DFT results

r2SCAN meta-GGA run on Ru₂LaGe₂ (space group I4/mmm) finished: volume of the unit cell (10 atoms) = 188.2 Å³
PET-OMat-S (machine-learned potential) run on AuCuBa₄Sb₂ (space group P4/mmm) finished: volume of the unit cell (8 atoms) = 287.2 Å³
rMS-RPBEl run on PbNiRhCd (space group F4̄3m) finished: volume of the unit cell (16 atoms) = 267.4 Å³
DFT (PBEsol) run on B2 CoAl (space group Pm-3m) finished: volume of the unit cell = 22.44 Å³, number of atoms in the cell = 2, volume per atom = 11.22 Å³
DFT (PBEsol) run on ZnK₂Rb₂P₂ (space group R3m) finished: volume of the unit cell (hexagonal axes) = 741.1 Å³, number of formula units Z = 3
DFT (PBE) run on NbTiSiGe (space group Pmmm) finished: volume of the unit cell (8 atoms) = 129.0 Å³
DFT (PBE) run on Sn₃Si₂C₃ (space group P3m1) finished: volume of the unit cell = 140.4 Å³, number of atoms in the cell = 8
WC run on Bi₂CdSrRb₂ (space group P4̄m2) finished: volume of the unit cell (Z = 1) = 234.3 Å³, volume per atom = 39.05 Å³
r2SCANh run on cubic strontium titanium oxide (space group Pm3̄m) finished: volume of the unit cell = 59.15 Å³, number of formula units Z = 1, volume per atom = 11.83 Å³
r2SCAN meta-GGA run on PtPdRh₆ (space group C2/m) finished: volume of the unit cell = 224.8 Å³, number of formula units Z = 2
r2SCAN meta-GGA run on Bi₃Ni₂ (space group R3̄c) finished: volume of the unit cell (hexagonal axes) = 665.4 Å³, number of formula units Z = 6, volume per atom = 22.18 Å³
PET-OMAD-S (machine-learned potential) run on GaAlIn₂As₄ (space group P3m1) finished: volume of the unit cell (8 atoms) = 203.8 Å³
r2SCAN meta-GGA run on ZnPt₂Y₃ (space group P4/mmm) finished: volume of the unit cell (Z = 1) = 129.1 Å³
DFT (PBEsol) run on Ni₃Pt₂Co₃ (space group P4̄m2) finished: volume of the unit cell = 93.46 Å³, number of atoms in the cell = 8
r2SCAN+rVV10 run on C₄H₈S₂ (space group P1̄) finished: volume of the unit cell = 137.5 Å³, number of formula units Z = 1
Stillinger-Weber (force field) run on ZnCd₃Se₄ (space group Amm2) finished: volume of the unit cell = 422.1 Å³, number of formula units Z = 2, volume per atom = 26.38 Å³
DFT (PBEsol) run on K2InBO4 (space group F-43m) finished: volume of the unit cell = 508.5 Å³, number of atoms in the cell = 32
r2SCAN+D3(BJ) run on K2CdSnS4 (space group C2) finished: volume of the unit cell (16 atoms) = 443.0 Å³, volume per atom = 27.69 Å³
r2SCAN+rVV10 run on filled skutterudite Fe₄CaSb₁₂ finished: volume of the unit cell = 767.0 Å³, number of atoms in the cell = 34, volume per atom = 22.56 Å³
SevenNet-l3i5 (machine-learned potential) run on Hg3Te2I2 (space group I213) finished: volume of the unit cell = 1087 Å³, number of atoms in the cell = 28
r2SCAN meta-GGA run on Al₄CoMn (space group P4/mmm) finished: volume of the unit cell (6 atoms) = 76.92 Å³
r2SCAN meta-GGA run on Zn4SeS3 (space group I-42m) finished: volume of the unit cell = 325.1 Å³, number of formula units Z = 2
DFT-LDA run on VWSiGe₃ (space group Cm) finished: volume of the unit cell = 167.9 Å³, number of formula units Z = 2
r2SCAN meta-GGA run on Cu₂O₃ (dicopper trioxide) (space group Cmmm) finished: volume of the unit cell (Z = 4) = 197.6 Å³